DFT results

| Formula | Symmetry | Functional | Remark | Result |
|---|---|---|---|---|
| Fe3Al2Si4 | Cmcm | vdW-DF3-opt2 | - | unit cell volume 445.0 Å³; number of atoms in the cell 36 |
| HfZrO4 | I41/a | MACE-MPA-0+D3(BJ) (machine-learned potential) | - | unit cell volume 271.5 Å³; number of atoms in the cell 24 |
| NiFe | P-6m2 | DFT (PBEsol) | - | unit cell volume 21.44 Å³; number of atoms in the cell 2; volume per atom 10.72 Å³ |
| Cu2SnCl6 | R-3 | r2SCAN+D3(BJ) | - | unit cell volume (hexagonal axes) 610.6 Å³; number of formula units Z 3 |
| Li2TlAsSe4 | I-42m | SCAN0 | - | unit cell volume (Z = 2) 406.2 Å³ |
| RuIr2VO8 | Cmm2 | DFT (PBE) | - | unit cell volume 254.6 Å³; number of formula units Z 2 |
| MgHgSe2 | C2/m | MACE-MPA-0 (machine-learned potential) | - | unit cell volume 213.4 Å³; number of formula units Z 2; volume per atom 26.68 Å³ |
| Ge2SeTe | Pmc2_1 | r2SCAN+rVV10 | - | unit cell volume 209.3 Å³; number of formula units Z 2 |
| Ba2SrV2O8 | R-3m | DFT (PBEsol) | - | unit cell volume (hexagonal axes, 39 atoms) 587.4 Å³ |
| YTl2BiSeS3 | Pm | DFT (PBEsol) | - | unit cell volume (Z = 1) 210.9 Å³ |
| SrSbSeF | C2/m | rev-vdW-DF2 | - | unit cell volume 387.5 Å³; number of formula units Z 4 |
| ferrous sulfide | P-6m2 | MS-PBEl | not the ground state; doubtful | unit cell volume 30.45 Å³; number of atoms in the cell 2; volume per atom 15.23 Å³ |